Crystal	Symmetry	Method	Result
Zr2CaSe4	P2/m, monoclinic	r2SCAN	volume of the conventional unit cell 174.2 Å³; number of atoms in the cell 7; volume per atom 24.89 Å³
Li11Mn2Cl15	Immm	r²SCAN+U+rVV10	volume of the unit cell (Z = 2) 1014 Å³
vanadium(III) oxyfluoride	Pnma, orthorhombic	r²SCAN+U	unit cell volume 143.6 Å³; number of atoms in the cell 12; volume per atom 11.97 Å³
AgPdHf4	P4/mmm, tetragonal	r2SCAN	unit cell volume (Z = 1) 119.2 Å³; volume per atom 19.86 Å³
SnTiRh2	I4/mmm, tetragonal	LDA	volume of the unit cell 119.1 Å³; number of atoms in the cell 8; volume per atom 14.89 Å³
Li2Si3GeAs6	P1, triclinic	PBEsol	cell volume V 260.2 Å³; number of atoms in the cell 12
Nb2Hf2Si3Ge	Pm, monoclinic	PBEsol	unit-cell volume 129.0 Å³; number of formula units Z 1
Al2InYN4	C2/m, monoclinic	SCAN+rVV10	cell volume V (Z = 2) 173.2 Å³; volume per atom 10.83 Å³
MgTlInZnF6	F-43m	HISS+SOC	unit cell volume 554.9 Å³; number of formula units Z 4
Pd2FeTi	I4/mmm, tetragonal	PET-OMat-S (machine-learned potential)	cell volume 115.2 Å³; number of atoms in the cell 8
AuPd3	Pmm2, orthorhombic	EAM (force field)	unit cell volume 61.41 Å³; number of atoms in the cell 4
B2 AlRh	Pm-3m	r2SCAN	volume of the conventional unit cell 26.40 Å³; number of atoms in the cell 2